Computed values

VMoS3Se [Cm] by r2SCAN+D3(BJ) -> near-Fermi-level density of states (DOS, window half-width ≈ 0.4 eV) 0.222 states/eV per atom, spin polarisation near the Fermi level -45.86 %, largest local spin magnetic moment μ_spin 0.990 μ_B
Co6NiPt [P-6m2], double counting: fixed, bands: pbesol, kelvin: 600 by PBEsol+DMFT at 600 K with a fixed double counting -> proportion of states on the magnetic ions at the poorer edge of the DMFT band gap, defined as 0 if the gap is absent or set by a broad band 0.00 %, mean long-time local moment on cobalt in dynamical mean-field theory 0.89 μ_B
tetragonal tin dioxide (100) on a monoclinic lanthanum tantalate (100) substrate by r2SCAN+rVV10 with HSE06 band edges -> valence-band edge of the film above that of the substrate -0.227 eV, conduction-band edge of the film above that of the substrate -2.37 eV
BiPd6O8 [Fm-3m, no. 225] by r2SCAN meta-GGA -> N(E_F) with SOC 0.34 per eV per atom
NaHS [P4/nmm, no. 129] by HSE06+D3 -> average volume per atom 19.1 Å3/atom
NaCaMn2(HPO4)2(PO4) [C2/c], at 300 K by r2SCAN+U -> lattice component of thermal conductivity (κ_l) 2.4 W/m-K, lattice thermal conductivity κ_pure of isotopically pure material 2.4 W/m-K, lattice thermal conductivity at a crystallite size of 100 nm 2.0 W/m-K, lattice component of thermal diffusivity 1.0 mm²/s, C_V per unit volume 2.33 MJ/(m³ K), heat-capacity-weighted anharmonic phonon linewidth as a percentage of frequency 2.9
In7GaP8 [F-43m, no. 216], at 300 K by r2SCAN+rVV10 -> median mean free path Λ of thermal energy carriers 480 nm, κ-weighted median phonon speed 2.3 km/s, median lifetime of the phonons responsible for heat conduction 180 ps
Al5In2GaSb4As4 [P1] by HSE06 hybrid DFT -> mean interatomic distance between indium and its 4 nearest neighbouring atoms 2.708 Å
LiAc3B2O8 [P-3m1, no. 164] by HSE06 hybrid DFT -> theoretical minimum direct energy gap 6.10 eV, theoretical E_g (with SOC) 5.82 eV, theoretical lowest direct bandgap including spin-orbit interaction 5.90 eV
Cu2MgV2O8 [C2/m, no. 12] by r2SCAN+U -> copper 3d occupation number per atom 9.2, Cu 3d-band center vs. VBM (occupied states) -3.28 eV, vanadium 3d occupation number per atom 2.9, V 3d-band center vs. VBM (occupied states) -3.37 eV, oxygen 2p occupation number per atom 4.9, O 2p-band center vs. VBM (occupied states) -2.68 eV
Cu3Ti-type Cu3Sn, -1.2% biaxial strain in the (010) plane by DFT (PBEsol) -> frequency of the lowest Γ-point optical mode (negative values denote imaginary frequencies) 94.24 cm-1
chervetite (Pb2V2O7) by HSE06 hybrid DFT -> theoretical minimum direct energy gap 4.09 eV, theoretical E_g (with SOC) 3.97 eV, theoretical lowest direct bandgap including spin-orbit interaction 3.98 eV
PbSb2O6-type CaSb2O6 [P-31m, no. 162], Si_Sb defect by r2SCAN with HSE06 band edges (remark: further charges may be stable) -> N_unpaired (q = +1) 2, N_unpaired (q = 0) 1, N_unpaired (q = -1) 0.00
VIrSn [F-43m, no. 216] by HSE06 hybrid DFT -> frequency of the lowest Γ-point optical mode (negative values denote imaginary frequencies) 200.2 cm-1
monoclinic ScOF [P21/c], -1% biaxial strain in the (001) plane by r2SCAN meta-GGA (remark: doubtful) -> m_h* (harmonic average over directions) 1.914 mₑ
EuPd2Bi2 [P4/nmm, no. 129] by r2SCAN+rVV10 -> maximum integrated spin magnetization within an atomic sphere 6.89 μ_B
BaCu5Si2 [Immm, no. 71] by r2SCAN meta-GGA -> real dielectric function ε_1(633 nm) 3.3, imaginary part of the relative permittivity at 633 nm 10
Mg5Ti [Pmma, no. 51] by r2SCAN meta-GGA -> V_zz(Ti) 3.01 ×10²¹ V/m², EFG asymmetry parameter η at the Ti site 0.83, Ti quadrupolar coupling constant C_Q (absolute value) 18.0 MHz, position of the highest-frequency peak in the titanium NQR spectrum 3.57 MHz
HgVC4N4S4 [I-4, no. 82] by HSE06 hybrid DFT -> net spin moment 0.07 μ_B/atom
Gd3Si5 contact on silicon(110) by r2SCAN with HSE06 band edges (remark: 4f levels left out) -> Schottky barrier height for electrons 0.416 eV, Schottky barrier height for holes 0.703 eV
Cu3TiS4 [P-43m, no. 215] by r2SCAN meta-GGA -> bulk modulus B_0 39 GPa
NbO2 [C2/m, no. 12] by r2SCAN meta-GGA -> reflectance at a wavelength of 450 nm 18 %, reflectance at a wavelength of 550 nm 29 %, reflectance at a wavelength of 633 nm 26 %, reflectance at a wavelength of 650 nm 26 %
rhombohedral GST124(0001) on top of palmierite-type strontium orthovanadate (0001) by r2SCAN+rVV10 -> work of separation per unit area 0.296 J/m², shortest distance across the interface 3.35 Å, potential step due to the interface dipole 0.561 eV
La2Ni3PdGa4 [P-4m2, no. 115] by r2SCAN meta-GGA -> formation energy per atom -0.63 eV/atom